ScNiGaN (P4/nmm, no. 129) / r2SCAN meta-GGA / bare plasma frequency ωpl: 4.02 eV / vF,rms: 4.75 ×10⁵ m/s / λ × ρ0: 15.1 ×10⁻¹⁶ Ω m² / minimum plasma frequency: 3.60 eV / ħω_p (max): 4.21 eV / best-axis ρλ: 13.2 ×10⁻¹⁶ Ω m²
LaNi2Pt (R-3m) / r2SCAN meta-GGA / occupation n_5d per La atom: 2.2 / band center ε_5d − EF of occupied La states: -2.93 eV / occupation n_4f per La atom: 0.2 / band center ε_4f − EF of occupied La states: -2.06 eV / occupation n_3d per Ni atom: 8.8 / band center ε_3d − EF of occupied Ni states: -1.87 eV
GeNb2O6 (C2/c, no. 15), N_O / the study of a defect (r2SCAN, along one configuration coordinate) / defect emission linewidth (FWHM) at T = 300 K: 0.59 eV / Huang-Rhys factor of the defect: 15.2
Sr6TaO8 (Fm-3m, no. 225), 300 K / r2SCAN meta-GGA (remark: metallic, and in good metals electrons carry most of the heat; the lattice part leaves out scattering by electrons, so may be too high) / κL: 2.4 W/mK / isotope-pure lattice thermal conductivity (LTC): 2.4 W/mK / κ_lat (grain size 100 nm): 1.7 W/mK / lattice contribution to the thermal diffusivity: 1.2 mm²/s / CV: 2.05 MJ/(m³ K) / heat-capacity-weighted anharmonic phonon linewidth as a percentage of frequency: 4.7
rock-salt scandium antimonide (Fm-3m, no. 225) / GGA-PBEsol / net magnetization: 0.00 μB/atom
Y2Pa2Se7 (Imm2, no. 44) / r2SCAN meta-GGA / separation of the two highest valence bands in the VBM spin channel: 0.00 eV
Gd2CoGa8 (P4/mmm, no. 123) / r2SCAN meta-GGA / ρλ product along the least favorable axis: 36.3 ×10⁻¹⁶ Ω m²
Ti2Fe2CoRhGa2 (P-4m2, no. 115) / r2SCAN meta-GGA / theoretical E_gap: 0.00 eV
Zr2PTe2 (R-3m) / r2SCAN+rVV10 / electric field gradient Vzz at Zr: -2.70 ×10²¹ V/m² / (Vxx − Vyy)/Vzz at the Zr site: 0.00 / Zr NQCC (absolute value): 11.5 MHz / highest-frequency Zr NQR line: 3.45 MHz / electric field gradient Vzz at P: -0.69 ×10²¹ V/m² / (Vxx − Vyy)/Vzz at the P site: 0.00
K6AuBr5 (C2/m, no. 12) / r2SCAN+rVV10 / formation energy from the elements: -1.67 eV/atom
RbTbO2 (R-3m, no. 166) / r2SCAN+rVV10 / formation energy from the elements: -3.02 eV/atom
NiIrPt (P4mm) / r2SCAN meta-GGA / net magnetization: 0.00 μB/atom
CeAuOS (Cmme, no. 67) / r2SCAN meta-GGA / average volume per atom: 18.7 Å³ per atom
C16H12Ca3N2O16 (P-1, no. 2) / r2SCAN+rVV10 / electron density-of-states effective mass: 6.0 m₀ / conduction band effective density of states Nc at 300 K: 3.7e+20 cm^-3 / energy offset of the second conduction band from the first: 0.26 eV / valence-band hole effective mass: 7.7 m₀ / hole density-of-states effective mass: 6.1 m₀ / effective DOS Nv (T = 300 K): 3.8e+20 cm^-3
V4Mo3Al (R3m, no. 160) / r2SCAN meta-GGA / calculated density: 7.50 g/cm^3 / E_hull (compound itself excluded from the hull): 73 meV atom⁻¹ / energy of cohesion: 5.03 eV/atom / electronic DOS g(EF): 0.79 per eV per atom
calcium sulfosilicate (Ca5Si2O8(SO4)) (Pnma, no. 62), 300 K / r2SCAN meta-GGA / cubic anharmonic force as a percentage of the harmonic force at classical thermal displacements: 14